First-principles data

At the r2SCAN level, orthorhombic Cu4ZnFeGe2S8 (space group Amm2, No. 38) (at 600 K) shows a lattice thermal conductivity along the a axis of 4.0 W/m·K, a b-axis lattice thermal conductivity of 4.0 W/m·K and a lattice thermal conductivity along [001] of 3.6 W/m·K.